With the study of doping limits (r2SCAN+rVV10, against HSE06's band edges), we obtain for hexagonal WSeS (tungsten sulfoselenide) (P6₃mc) a p-type dopability limit above the valence band edge of -1.81 eV and an n-type pinning energy below the CBM of -0.99 eV.